First-principles data

SbO2 [Pna2_1] by HSEsol → unit-cell volume 303.6 Å³, number of atoms in the cell 24
PdPtGe [P3m1] by r²SCAN → conventional cell volume 96.93 Å³, number of atoms in the cell 6, volume per atom 16.15 Å³
Si5C3 [R3m] by non-SCC DFTB (tight binding) (remark: doubtful: it relaxed to a cell whose proportions differ from the given one's by over 8%) → unit cell volume (hexagonal axes) 357.4 Å³, number of formula units Z 3
Ti3TaRu3Cu2 [I4mm] by r²SCAN → unit-cell volume (Z = 2) 257.8 Å³
Y5SiSe5 [C2/m] by GGA-PBEsol → volume of the unit cell (22 atoms) 554.9 Å³, volume per atom 25.22 Å³
Cd2MgZnS4 [P222_1] by PBE+D3 → unit cell volume 371.9 Å³, number of formula units Z 2, volume per atom 23.25 Å³
AgAl3 [Cmmm] by GGA-PBEsol → volume of the conventional unit cell (Z = 2) 130.3 Å³
CaBi2TiO6 [P-6m2] by SevenNet-l3i5 (machine-learned potential) → conventional cell volume (10 atoms) 154.5 Å³, volume per atom 15.45 Å³
TiIrO4 [Cmmm] by GGA-PBEsol → cell volume (Z = 2) 126.1 Å³
BiSbSe3 [C2/m] by r²SCAN+D3(BJ) → unit-cell volume (20 atoms) 566.3 Å³
RbMgH2F [P4/mmm] by GGA-PBEsol → cell volume 67.23 Å³, number of atoms in the cell 5
Ta [Im-3m] by WC → unit-cell volume 35.46 Å³, number of atoms in the cell 2
La3Tl [Pm-3m] by r²SCAN+rVV10 → unit cell volume (Z = 1) 127.6 Å³
Sc3RhNi2 [P4/mmm] by SevenNet-l3i5 (machine-learned potential) → volume of the unit cell (6 atoms) 97.17 Å³
Y4NiAs [P2_1/m] by r²SCAN → conventional cell volume 294.7 Å³, number of formula units Z 2
Ca2SnO4 [Pbam] by PET-MAD-S 1.6 (machine-learned potential) → conventional cell volume (Z = 2) 182.4 Å³
PbH3F [Pnma] by HSE06+D3 → unit cell volume 328.3 Å³, number of atoms in the cell 20, volume per atom 16.41 Å³
K2Pd3Se4 [Fmmm] by SevenNet-0 (machine-learned potential) → unit-cell volume 997.8 Å³, number of atoms in the cell 36, volume per atom 27.72 Å³
AlCu2InO4 [C2/m] by DFT-LDA → volume of the unit cell 184.8 Å³, number of atoms in the cell 16
Ag3PS4 [Pmn2_1] by HSE → cell volume V 351.8 Å³, number of formula units Z 2
CsTlMg2Cl6 [P-6m2] by GGA-PBEsol → volume of the conventional unit cell (Z = 1) 260.0 Å³, volume per atom 26.00 Å³
Y4PSe3 [Pm-3m] by GGA-PBEsol → cell volume V 183.2 Å³, number of formula units Z 1
MgSiN2 [P3m1] by PET-OMAD-S (machine-learned potential) → volume of the unit cell (Z = 1) 43.56 Å³, volume per atom 10.89 Å³
Ni3In7 [Im-3m] by r²SCAN → volume of the unit cell (Z = 4) 775.6 Å³, volume per atom 19.39 Å³